Computed values

| compound | symmetry | functional | result |
|---|---|---|---|
| Cs2MgPu2S6 | C2/m | r2SCAN+rVV10 | electron effective mass m_e* along the b direction 7.5 m_0; m_e* along a 12 m_0 |
| Cs3MgSn2Cl9 | P-3m1 | r2SCAN+rVV10 | electron eff. mass (ab plane) 0.40 m_0; electron effective mass along c 1.0 m_0 |